{"compound": "Ba2Fe3IrAs4", "space_group": "P4/nmm", "method": "r²SCAN", "shear modulus [GPa]": 39, "Young's modulus [GPa]": 98}
{"compound": "In2CrWO8", "space_group": "Cmmm", "method": "r2SCAN+U", "shear modulus [GPa]": 81.8, "Young's modulus [GPa]": 215, "Poisson's ratio": 0.32, "mass density [g/cc]": 7.02, "bulk modulus of elasticity [GPa]": 189, "AU": 2.7}
{"compound": "tetragonal Sc₂Cu₃Ag", "space_group": "No. 99", "method": "r²SCAN", "shear modulus [GPa]": 43.7, "Young's modulus [GPa]": 115, "Poisson's ratio": 0.32, "mass density [g/cc]": 6.81, "bulk modulus of elasticity [GPa]": 108, "AU": 1.4}
{"compound": "cubic NdPt₄In", "space_group": "No. 216", "method": "r²SCAN", "shear modulus [GPa]": 53.5, "Young's modulus [GPa]": 145, "Poisson's ratio": 0.36, "mass density [g/cc]": 15.4, "bulk modulus of elasticity [GPa]": 170, "AU": 0.29}
{"compound": "hexagonal SrBe₃O₄", "space_group": "No. 190", "method": "r²SCAN", "shear modulus [GPa]": 85, "Young's modulus [GPa]": 214}
{"compound": "tetragonal Pd₃AuZn₄", "space_group": "No. 123", "method": "r²SCAN", "shear modulus [GPa]": 40.6, "Young's modulus [GPa]": 112, "Poisson's ratio": 0.38, "mass density [g/cc]": 11.2, "bulk modulus of elasticity [GPa]": 152, "AU": 2.6}
{"compound": "rhombohedral LuNb₆Cl₁₈", "space_group": "No. 148", "method": "r2SCAN+rVV10", "shear modulus [GPa]": 18.2, "Young's modulus [GPa]": 43.5, "Poisson's ratio": 0.19, "mass density [g/cc]": 3.69, "bulk modulus of elasticity [GPa]": 23.3, "AU": 0.79}
{"compound": "tetragonal vanadium(II) oxide", "space_group": "No. 131", "method": "r2SCAN+U", "shear modulus [GPa]": 60, "Young's modulus [GPa]": 159}